Computed values

CuNa2P in Cmcm | r²SCAN | bulk over shear modulus 1.63 | longitudinal sound speed 4.77 km/s | transverse sound speed 2.77 km/s | mean sound speed 3.08 km/s | Debye temperature 341 K | minimum lattice thermal conductivity 0.80 W/(m K)
Rh3Sm2Ge5 in Ibam | r²SCAN (remark: metallic, and in good metals electrons carry most of the heat) | bulk over shear modulus 2.64 | longitudinal sound speed 4.75 km/s | transverse sound speed 2.38 km/s | mean sound speed 2.67 km/s | Debye temperature 303 K | minimum lattice thermal conductivity 0.77 W/(m K)
NiTa4Ge in I422 | r²SCAN (remark: metallic, and in good metals electrons carry most of the heat) | bulk over shear modulus 1.83 | longitudinal sound speed 5.16 km/s | transverse sound speed 2.90 km/s | mean sound speed 3.23 km/s | Debye temperature 380 K | minimum lattice thermal conductivity 0.96 W/(m K)
ZnFe8Sc3 in R3m | r²SCAN (remark: metallic, and in good metals electrons carry most of the heat) | bulk over shear modulus 1.83 | longitudinal sound speed 5.75 km/s | transverse sound speed 3.23 km/s | mean sound speed 3.60 km/s | Debye temperature 442 K | minimum lattice thermal conductivity 1.2 W/(m K)
Ti2PdS6 in P-1 | r²SCAN+rVV10 | bulk over shear modulus 1.56 | longitudinal sound speed 4.37 km/s | transverse sound speed 2.57 km/s | mean sound speed 2.85 km/s | Debye temperature 316 K | minimum lattice thermal conductivity 0.73 W/(m K)
C2H4N12 in P21/c | r²SCAN+rVV10 | bulk over shear modulus 1.86 | longitudinal sound speed 3.88 km/s | transverse sound speed 2.17 km/s | mean sound speed 2.42 km/s | Debye temperature 329 K | minimum lattice thermal conductivity 0.96 W/(m K)
C9H11FN2O3 in P-1 | r²SCAN+rVV10 | bulk over shear modulus 2.19 | longitudinal sound speed 3.84 km/s | transverse sound speed 2.04 km/s | mean sound speed 2.28 km/s | Debye temperature 333 K | minimum lattice thermal conductivity 1.1 W/(m K)
Pt2Ir2Co3 in C2/m | r²SCAN (remark: metallic, and in good metals electrons carry most of the heat) | bulk over shear modulus 2.26 | longitudinal sound speed 4.85 km/s | transverse sound speed 2.56 km/s | mean sound speed 2.86 km/s | Debye temperature 359 K | minimum lattice thermal conductivity 0.99 W/(m K)
BaAgAuS2 in Cmme | r²SCAN | bulk over shear modulus 3.02 | longitudinal sound speed 3.37 km/s | transverse sound speed 1.61 km/s | mean sound speed 1.82 km/s | Debye temperature 189 K | minimum lattice thermal conductivity 0.45 W/(m K)
orthorhombic MnSb2S4 | r²SCAN | bulk over shear modulus 1.56 | longitudinal sound speed 3.55 km/s | transverse sound speed 2.09 km/s | mean sound speed 2.31 km/s | Debye temperature 242 K | minimum lattice thermal conductivity 0.53 W/(m K)
TmAl3(BO3)4 in R32 | r²SCAN | bulk over shear modulus 2.20 | longitudinal sound speed 8.60 km/s | transverse sound speed 4.58 km/s | mean sound speed 5.11 km/s | Debye temperature 734 K | minimum lattice thermal conductivity 2.3 W/(m K)
calcium indium sulfide in P4122 | r²SCAN | bulk over shear modulus 2.96 | longitudinal sound speed 5.04 km/s | transverse sound speed 2.43 km/s | mean sound speed 2.74 km/s | Debye temperature 282 K | minimum lattice thermal conductivity 0.66 W/(m K)
ZrY2Sb3 in I4/mmm | r²SCAN+rVV10 (remark: metallic, and in good metals electrons carry most of the heat) | bulk over shear modulus 1.69 | longitudinal sound speed 4.63 km/s | transverse sound speed 2.66 km/s | mean sound speed 2.96 km/s | Debye temperature 291 K | minimum lattice thermal conductivity 0.61 W/(m K)
GaTi2ZrC in P4/mmm | r²SCAN (remark: metallic, and in good metals electrons carry most of the heat) | bulk over shear modulus 1.68 | longitudinal sound speed 6.91 km/s | transverse sound speed 3.98 km/s | mean sound speed 4.42 km/s | Debye temperature 526 K | minimum lattice thermal conductivity 1.3 W/(m K)
Rb2Hg3Se4 in Ibam | r²SCAN+rVV10 | bulk over shear modulus 2.95 | longitudinal sound speed 2.36 km/s | transverse sound speed 1.14 km/s | mean sound speed 1.28 km/s | Debye temperature 123 K | minimum lattice thermal conductivity 0.27 W/(m K)
SnIn2Pd2RhY3 in Amm2 | r²SCAN (remark: metallic, and in good metals electrons carry most of the heat) | bulk over shear modulus 2.83 | longitudinal sound speed 4.30 km/s | transverse sound speed 2.11 km/s | mean sound speed 2.37 km/s | Debye temperature 254 K | minimum lattice thermal conductivity 0.61 W/(m K)
Pt6CoFe2 in Fmmm | r²SCAN (remark: metallic, and in good metals electrons carry most of the heat) | bulk over shear modulus 2.59 | longitudinal sound speed 4.53 km/s | transverse sound speed 2.29 km/s | mean sound speed 2.56 km/s | Debye temperature 315 K | minimum lattice thermal conductivity 0.86 W/(m K)
C6H18N2O10Te2V2 in P21/c | r²SCAN+U+rVV10 | bulk over shear modulus 1.84 | longitudinal sound speed 4.03 km/s | transverse sound speed 2.26 km/s | mean sound speed 2.52 km/s | Debye temperature 357 K | minimum lattice thermal conductivity 1.1 W/(m K)
InPt4Ce in F-43m | r²SCAN (remark: metallic, and in good metals electrons carry most of the heat) | bulk over shear modulus 2.64 | longitudinal sound speed 4.15 km/s | transverse sound speed 2.08 km/s | mean sound speed 2.34 km/s | Debye temperature 263 K | minimum lattice thermal conductivity 0.66 W/(m K)
C15H12N2OS in P-1 | r²SCAN+rVV10 | bulk over shear modulus 2.56 | longitudinal sound speed 3.55 km/s | transverse sound speed 1.80 km/s | mean sound speed 2.02 km/s | Debye temperature 282 K | minimum lattice thermal conductivity 0.88 W/(m K)